Simulation summary

Task: estimate the DFT (PBE) result for monoclinic NaLiGeO3 [#9].
Answer: unit cell volume (Z = 4) 305.3 Å³